With r2SCAN+rVV10, we obtain for KHgIBr2 (#11) a cell volume V (Z = 2) of 356.5 Å³.